{"formula": "amorphous Al65Hf19La16 oxide", "xc": "r²SCAN+rVV10", "remark": "a learned potential made the glass", "specific mass [g/cm³]": 5.25}
{"formula": "Al5Ti3N8", "sg": "#166", "xc": "r2SCAN meta-GGA", "volumetric mass density [g/cm³]": 4.61, "signed distance to the hull of all other phases (positive above) [meV per atom]": 251, "cohesive energy E_c [eV/atom]": 5.89, "electronic DOS g(E_F) [per eV per atom]": 0.25}
{"formula": "AlAu7", "sg": "#10", "xc": "r2SCAN meta-GGA", "volumetric mass density [g/cm³]": 17.00, "average nearest-neighbour interatomic distance [angstrom]": 2.841, "lattice parameter a [angstrom]": 4.140, "unit-cell parameter b [angstrom]": 4.063, "cell parameter along the c axis [angstrom]": 8.164, "β angle of the conventional unit cell [degrees]": 90.56}
{"formula": "MgZr3CN3", "sg": "#221", "xc": "r2SCAN meta-GGA", "volumetric mass density [g/cm³]": 6.10, "signed distance to the hull of all other phases (positive above) [meV per atom]": -16, "cohesive energy E_c [eV/atom]": 6.68, "electronic DOS g(E_F) [per eV per atom]": 0.12}
{"formula": "Nb2Al3Pt3", "sg": "#59", "case": "superlattice, 2/2 stacking", "xc": "r2SCAN meta-GGA", "volumetric mass density [g/cm³]": 11.27, "average nearest-neighbour interatomic distance [angstrom]": 2.668, "lattice parameter a [angstrom]": 3.929, "unit-cell parameter b [angstrom]": 8.144, "cell parameter along the c axis [angstrom]": 7.843, "average distance between Al and its 12 nearest neighbours [angstrom]": 2.815}
{"formula": "AlGe3MoN5", "sg": "Pca21", "xc": "r2SCAN meta-GGA", "volumetric mass density [g/cm³]": 5.40, "signed distance to the hull of all other phases (positive above) [meV per atom]": 43, "cohesive energy E_c [eV/atom]": 4.97, "electronic DOS g(E_F) [per eV per atom]": 0.06}
{"formula": "Ti2GeWN6", "sg": "Cc", "xc": "r2SCAN meta-GGA", "volumetric mass density [g/cm³]": 6.53, "cohesive energy E_c [eV/atom]": 5.88}
{"formula": "MgHfAuZn", "sg": "#216", "xc": "r2SCAN meta-GGA", "volumetric mass density [g/cm³]": 10.88, "average nearest-neighbour interatomic distance [angstrom]": 2.846, "lattice parameter a [angstrom]": 6.573, "mean distance d_avg of the 8 nearest atoms from the Hf site [angstrom]": 2.846}